Computed values

| Formula | Symmetry | System | Theory | E_vac − E_VBM (semilocal DFT) [eV] | CBM depth below vacuum (semi-local functional) [eV] |
|---|---|---|---|---|---|
| As4ClCsO6 | P6/mmm | (0001) facet | r2SCAN+rVV10 | 6.71 | 2.65 |
| Be2CuGaSe4 | I-42m | (1 1 0) facet | r2SCAN+rVV10 | 5.40 | 3.43 |